{"compound": "GaH5K2", "space_group": "No. 123", "method": "N12", "unit cell volume [Å³]": 121.3, "number of formula units Z": 1}
{"compound": "Pb2SeTe4Zn3", "space_group": "No. 71", "method": "r2SCAN meta-GGA", "unit cell volume (20 atoms) [Å³]": 545.4}
{"compound": "MgB4", "space_group": "Pnma", "method": "r2SCAN meta-GGA", "unit cell volume (20 atoms) [Å³]": 177.2}
{"compound": "Cu2HfSe2Te", "space_group": "No. 12", "method": "r2SCAN meta-GGA", "unit cell volume [Å³]": 532.8, "number of formula units Z": 4}
{"compound": "LaRhS", "space_group": "No. 187", "method": "r2SCAN meta-GGA", "unit cell volume (3 atoms) [Å³]": 59.61}
{"compound": "Ta8Zn", "space_group": "I4/mmm", "method": "r2SCAN meta-GGA", "unit cell volume [Å³]": 317.7, "number of atoms in the cell": 18}
{"compound": "wurtzite AlAs", "space_group": "P63mc", "method": "r2SCAN meta-GGA", "unit cell volume [Å³]": 91.55, "number of formula units Z": 2}
{"compound": "Ge4PbSi2Sn", "space_group": "No. 82", "method": "r2SCAN meta-GGA", "unit cell volume [Å³]": 402.7, "number of formula units Z": 2}
{"compound": "Ba2IrLiO6", "space_group": "No. 225", "method": "r2SCAN meta-GGA", "unit cell volume [Å³]": 531.6, "number of formula units Z": 4, "volume per atom [Å³]": 13.29}
{"compound": "Rh3Zn2As", "space_group": "P-3m1", "method": "r2SCAN meta-GGA", "unit cell volume [Å³]": 81.83, "number of formula units Z": 1}
{"compound": "Ag2HgSnSe4", "space_group": "Pmn21", "method": "r²SCAN+rVV10", "unit cell volume [Å³]": 441.9, "number of formula units Z": 2}
{"compound": "tetragonal perovskite HfO3Sr", "method": "MACE-MPA-0 (machine-learned potential)", "unit cell volume [Å³]": 278.9, "number of formula units Z": 4}
{"compound": "AlHTe", "space_group": "No. 36", "method": "r2SCAN meta-GGA", "unit cell volume (12 atoms) [Å³]": 284.6}
{"compound": "C3Te2Y6", "space_group": "No. 164", "method": "rev-vdW-DF2", "unit cell volume [Å³]": 245.2, "number of atoms in the cell": 11, "volume per atom [Å³]": 22.29}
{"compound": "GeTi", "space_group": "No. 198", "method": "MS1", "unit cell volume (Z = 4) [Å³]": 129.7}
{"compound": "InGa3Sb4", "space_group": "P-4m2", "method": "DFT (PBEsol)", "unit cell volume [Å³]": 240.3, "number of atoms in the cell": 8}
{"compound": "BV", "space_group": "No. 225", "method": "PET-OMAD-S (machine-learned potential)", "unit cell volume [Å³]": 76.77, "number of atoms in the cell": 8}
{"compound": "Se", "space_group": "P3121", "method": "PBE+D3(BJ)", "unit cell volume (3 atoms) [Å³]": 73.28, "volume per atom [Å³]": 24.43}
{"compound": "Br5GaSn", "space_group": "No. 71", "method": "r2SCAN meta-GGA", "unit cell volume [Å³]": 467.2, "number of formula units Z": 2}
{"compound": "La2O6PbSn", "space_group": "No. 148", "method": "DFT (PBE)", "unit cell volume (hexagonal axes) [Å³]": 497.1, "number of atoms in the cell": 30}
{"compound": "ClSe3W", "space_group": "No. 2", "method": "r²SCAN+rVV10", "unit cell volume (10 atoms) [Å³]": 231.6}
{"compound": "AsBaGaRh2", "space_group": "No. 107", "method": "HSE06 hybrid DFT", "unit cell volume [Å³]": 211.2, "number of atoms in the cell": 10}
{"compound": "CGe3HfSi2Sn", "space_group": "No. 8", "method": "r2SCAN meta-GGA", "unit cell volume (Z = 2) [Å³]": 322.2}
{"compound": "Mo2N5W3", "space_group": "No. 187", "method": "r2SCAN meta-GGA", "unit cell volume [Å³]": 101.7, "number of formula units Z": 1}